a constant relaxation time in PBEsol with spin-orbit coupling gives CaTbBiTe in P4/mmm (temperature: 300, doping: 20) an n-type Seebeck coefficient S (CRTA, n = 10²⁰ cm⁻³, T = 300 K) of -13 uV/K and a Seebeck coefficient at room temperature and a hole concentration of 10²⁰ cm⁻³ in the constant relaxation time approximation of -1 uV/K.

DFT-PBEsol gives trigonal Pb₂ZnSTe₂ in P-3m1, no. 164 a crystal density of 7.862 g/cm^3, a ⟨d_NN⟩ of 2.906 Å, a lattice constant a of 4.227 Å, a c-axis length of 10.47 Å and an avg. NN distance at the Zn site (6 neighbors) of 2.868 Å.

DFT-PBEsol gives cubic Ga₄Sb₃N in P-43m, no. 215 a near-Fermi-level density of states (DOS, window half-width ≈ 0.4 eV) of 0.378 states/eV per atom, an ω_max(Γ) of the simulation cell of 409.6 cm-1 and a GaSb–GaN mixing energy (F-43m endmembers as reference) of 291.3 meV/atom.

DFT (r2SCAN) gives orthorhombic rubidium ferrate(VI) (Rb₂FeO₄) in Pnma, no. 62 a crystal density of 3.78 g/cm^3, a decomposition energy (negative if stable) of -138 meV/atom and a cohesion energy of 4.07 eV per atom.